Calculated properties

r2SCAN gives LaAs2 (space group #9) an upper-bound estimate of the polarization reversal barrier E_b of 71.6 meV/atom, an upper bound to the double-well depth of the polar distortion of 71.6 meV/atom and an energy of the nonpolar reference structure relative to the polar phase of 71.6 meV/atom.
r2SCAN predicts that FeTeS (space group Pmn21) has a magnitude of e²qQ/h at the S site of 17.7 MHz and a highest pure quadrupole resonance frequency of sulfur of 9.09 MHz.
r2SCAN gives Ti4Al2ON (space group #164) an ε_1 at 633 nm of 3.3 and an ε_2 at 633 nm of 20.
r2SCAN predicts that YRu3Si7 (space group #167) has a bare conduction-electron plasma energy E_p of 2.16 eV, a lowest plasmon excitation energy of 19.81 eV, an absorptance averaged over the solar spectrum in the opaque limit of 52 %, a VLT (10 nm film) of 27 %, a spectral extent of optical hyperbolicity of 0.00 eV and an average imaginary part of the interband relative permittivity (800–2500 nm) of 30.
r2SCAN gives Rb3ErF6 (space group #225) a density-of-states mass of conduction electrons of 0.53 mₑ, a conduction band effective density of states N_c at room temperature of 9.8e+18 cm^-3, a spacing of the two lowest CBs of 2.55 eV, a hole effective mass of 2.0 mₑ, a hole DOS mass m_dh of 32 mₑ and an effective valence band density of states (300 K) of 4.5e+21 cm^-3.
r2SCAN+rVV10 predicts that Sr2ScZrAs4 (space group P2/m) has an average QTAIM charge of Sr of 1.39 e, an average QTAIM charge of Sc of 1.68 e, an average QTAIM charge of Zr of 1.83 e and an average QTAIM charge of As of -1.57 e.
r2SCAN predicts that Zr2TiBi (space group #123) has an imaginary dielectric function ε_2 (interband only) at 0.5 eV of 44, an imaginary dielectric function ε_2 (interband only) at 0.75 eV of 28, an imaginary dielectric function ε_2 (interband only) at 1 eV of 25, an imaginary dielectric function ε_2 (interband only) at 1.25 eV of 27, an imaginary dielectric function ε_2 (interband only) at 1.5 eV of 27 and an imaginary dielectric function ε_2 (interband only) at 2 eV of 22.
MACE-MPA-0 (machine-learned potential) gives GdCuSi (space group #194) ((10-10) plane strained biaxially by -4.5%) a strain energy per atom of 39.90 meV/atom and a mean biaxial stress (tension positive) of -7.885 GPa.
PBEsol predicts that Sn3GePb10 (space group #160) has an electronic DOS in a window of about ±0.4 eV centered on the Fermi energy of 0.268 states/eV per atom.
GW (G0W0 from r2SCAN) gives InGa3Se4I4 (space group P1) a calculated bandgap energy of 2.8 eV.
r2SCAN+rVV10 gives orthorhombic PtGe (001) on L21 Co2FeAl (100) a work of separation per unit area of 3.28 J/m2, a smallest cross-interface atomic separation of 2.23 Å and a contact potential across the interface of 0.574 eV.
HSE06 predicts that Fr2NaDyBr6 (space group Fm-3m) (remark: 4f levels left out) has a calculated bandgap energy of 5.6 eV.
r2SCAN+rVV10 with HSE06 band edges predicts that K_Dy in KDyS2 (space group #166) (Δμ at the growth limit of lowest defect ΔH_f) (remark: further charges may be stable) has a defect formation energy of the -1 charge state for E_F at the valence band edge of 3.06 eV and a defect formation energy of the -2 charge state for E_F at the valence band edge of 4.01 eV.
r2SCAN gives Sm2ZrS5 (space group #62) a one-dimensional rms displacement of Sm atoms at 298 K of 0.080 Å, a one-dimensional rms displacement of Zr atoms at 298 K of 0.074 Å and a one-dimensional rms displacement of S atoms at 298 K of 0.082 Å.
r2SCAN gives Ca2Ir4GeAs3 (space group P-4m2) a magnitude of e²qQ/h at the Ge site of 37.0 MHz and a highest pure quadrupole resonance frequency of germanium of 6.16 MHz.
PBEsol gives Ti4Ni3PtGe4 (space group #215) a bulk modulus of 161 GPa.